{"compound": "rock-salt lanthanum monoselenide", "method": "PBE", "unit cell volume (Z = 4) [Å³]": 230.8}